{"formula": "AlAgRuTa", "sg": "I-4m2", "xc": "PET-OMat-S (machine-learned potential)", "remark": "doubtful: the cell is unstable against strain in DFT", "elastic constant C11 [GPa]": 193.9, "elastic constant C12 [GPa]": 224.7, "elastic constant C13 [GPa]": 141.8, "elastic constant C33 [GPa]": 216.8, "elastic constant C44 [GPa]": 52.31}
{"formula": "HfSiC2", "sg": "R3m", "xc": "MACE-MPA-0 (machine-learned potential)", "remark": "doubtful: the cell is unstable against strain in DFT", "elastic constant C11 [GPa]": 175.8, "elastic constant C12 [GPa]": 139.4, "elastic constant C13 [GPa]": 104.5, "elastic constant C33 [GPa]": 287.8, "elastic constant C44 [GPa]": -9.88}
{"formula": "AlCd2Zr", "sg": "Fm-3m", "xc": "SevenNet-l3i5 (machine-learned potential)", "remark": "doubtful: the cell is unstable against strain in DFT", "elastic constant C11 [GPa]": 65.19, "elastic constant C12 [GPa]": 92.85, "elastic constant C44 [GPa]": 22.35}
{"formula": "TiPd2", "sg": "I4/mmm", "xc": "DFT (r2SCAN)", "remark": "doubtful: the cell is unstable against strain in DFT", "elastic constant C11 [GPa]": 181.7, "elastic constant C12 [GPa]": 208.9, "elastic constant C13 [GPa]": 142.2, "elastic constant C33 [GPa]": 239.0, "elastic constant C44 [GPa]": 71.76}
{"formula": "Nb2B", "sg": "P-3m1", "case": "with the lattice vectors of Nb2C", "xc": "SevenNet-0 (machine-learned potential)", "elastic constant C11 [GPa]": 273.8, "elastic constant C12 [GPa]": 185.6, "elastic constant C13 [GPa]": 170.1, "elastic constant C33 [GPa]": 262.9, "elastic constant C44 [GPa]": -9.90}
{"formula": "RuCo7", "sg": "Im-3m", "xc": "SevenNet-l3i5 (machine-learned potential)", "elastic constant C11 [GPa]": 145.5, "elastic constant C12 [GPa]": 173.0, "elastic constant C44 [GPa]": 168.0}
{"formula": "Mo2CaAs2", "sg": "I4/mmm", "xc": "vdW-DF", "remark": "doubtful: the cell is unstable against strain in DFT", "elastic constant C11 [GPa]": 98.36, "elastic constant C12 [GPa]": 120.5, "elastic constant C13 [GPa]": 59.68, "elastic constant C33 [GPa]": 110.4, "elastic constant C44 [GPa]": -16.15}